Simulation summary

Task: estimate the r2SCAN+rVV10 result for monoclinic strontium iridium oxide Sr₃Ir₂O₉ [No. 5].
Answer: unit-cell volume 350.3 Å³ and number of atoms in the cell 28

Q: What does HSE06 give for monoclinic PbSi₄O₉ [No. 5]?
A: The conventional cell volume is 311.7 Å³ and the number of formula units Z is 2.

Q: What does PBE give for NiAs-type platinum monobismuthide?
A: The unit-cell volume (Z = 2) is 95.64 Å³ and the volume per atom is 23.91 Å³.

Task: estimate the rVV10 result for trigonal Zr₃S₂Se₂Te₂ [No. 156].
Answer: unit cell volume 241.2 Å³ and number of atoms in the cell 9

Task: estimate the PW91 result for tetragonal GeWO₅ [No. 107].
Answer: unit cell volume 234.7 Å³ and number of atoms in the cell 14

Task: estimate the GFN1-xTB (tight binding) result for monoclinic Sn₂GeSi [No. 12].
Answer: volume of the conventional unit cell 442.5 Å³, number of atoms in the cell 16 and volume per atom 27.65 Å³

Task: estimate the PBEsol result for tetragonal BaCaMnCoO₅ [No. 139] (remark: doubtful).
Answer: unit cell volume (36 atoms) 422.8 Å³

Task: estimate the MACE-MPA-0 (machine-learned potential) result for rhombohedral gallium indium oxide GaInO₃ [No. 160] (remark: doubtful: it relaxed to a cell whose proportions differ from the given one's by over 8%).
Answer: cell volume V (hexagonal axes, Z = 3) 194.1 Å³

Task: estimate the LDA result for tetragonal yttrium oxychloride [No. 129].
Answer: unit-cell volume 95.00 Å³, number of formula units Z 2 and volume per atom 15.83 Å³

Task: estimate the r2SCAN result for Ir3PdGa4 [P4/mmm].
Answer: cell volume V 112.2 Å³ and number of formula units Z 1

Task: estimate the PBE result for rhombohedral cesium oxide [No. 166].
Answer: unit cell volume (hexagonal axes, 9 atoms) 351.0 Å³

Task: estimate the LDA result for hexagonal zirconium manganese telluride Zr₆MnTe₂ [No. 189].
Answer: volume of the conventional unit cell 180.9 Å³ and number of formula units Z 1

Q: What does r2SCAN give for orthorhombic lead(II) oxide [No. 72]?
A: The volume of the unit cell (16 atoms) is 331.0 Å³ and the volume per atom is 20.69 Å³.

Task: estimate the PBEsol result for cubic Zr-Ti compound ZrTi [No. 221].
Answer: cell volume 38.48 Å³, number of formula units Z 1 and volume per atom 19.24 Å³

Q: What does WC give for TiSi [P4/nmm]?
A: The volume of the conventional unit cell (4 atoms) is 59.52 Å³.

Q: What does SevenNet-0 (machine-learned potential) give for Ti3Ga [Pm-3n]?
A: The unit cell volume is 129.8 Å³, the number of atoms in the cell is 8 and the volume per atom is 16.23 Å³.

Task: estimate the LDA result for tetragonal Ga₄PBiSb₂ [No. 82].
Answer: unit cell volume 418.3 Å³, number of atoms in the cell 16 and volume per atom 26.14 Å³

Task: estimate the OFR2 result for cubic Ta-Mn-Co compound TaMnCo₄ [No. 216].
Answer: unit cell volume 286.6 Å³ and number of formula units Z 4

Task: estimate the r2SCAN result for trigonal calcium magnesium phosphide CaMg₂P₂ [No. 164].
Answer: volume of the unit cell 107.8 Å³, number of atoms in the cell 5 and volume per atom 21.55 Å³

Task: estimate the PBEsol result for tetragonal cesium tungsten fluoride Cs₂WF₅ [No. 123].
Answer: unit cell volume (Z = 1) 174.8 Å³

Task: estimate the r2SCAN+SOC result for tetragonal Ta-Mo-Zn compound Ta₂MoZn [No. 123].
Answer: conventional cell volume 65.19 Å³ and number of atoms in the cell 4

Q: What does HSE06 give for CuAuIn4 [I422]?
A: The unit-cell volume is 254.1 Å³ and the number of formula units Z is 2.

Task: estimate the r2SCAN+rVV10 result for monoclinic thallium niobium oxide Tl₂Nb₄O₁₁ [No. 5].
Answer: volume of the conventional unit cell 1034 Å³, number of atoms in the cell 68 and volume per atom 15.21 Å³

Q: What does HSE06 give for Mg3WO6 [P21/c]?
A: The cell volume is 203.8 Å³ and the number of atoms in the cell is 20.

Task: estimate the PBEsol result for tetragonal LaTeF [No. 129].
Answer: unit cell volume (Z = 2) 136.0 Å³

Task: estimate the r2SCAN result for orthorhombic hafnium silicide Hf₃Si₅ [No. 63].
Answer: volume of the unit cell 533.8 Å³ and number of atoms in the cell 32

Q: What does r2SCAN+rVV10 give for cubic Y-Ni-In compound Y₁₂Ni₆In [No. 204]?
A: The cell volume (Z = 2) is 909.3 Å³.

Task: estimate the PBEsol result for full-Heusler HfNi₂Sn.
Answer: volume of the unit cell 237.5 Å³ and number of atoms in the cell 16

Task: estimate the r2SCAN result for cubic Mg₂Zr₆N₇H [No. 225].
Answer: unit cell volume (64 atoms) 748.2 Å³

Task: estimate the RPBE result for trigonal B₂PSb [No. 156].
Answer: conventional cell volume (4 atoms) 61.62 Å³

Task: estimate the SOGGA11 result for orthorhombic Ti-Ir-Au-Cu compound TiIrAuCu [No. 47].
Answer: unit-cell volume (Z = 1) 59.77 Å³ and volume per atom 14.94 Å³

Task: estimate the r2SCAN result for tetragonal Ni-Pd-Hg compound NiPd₂Hg [No. 123].
Answer: cell volume (Z = 1) 60.92 Å³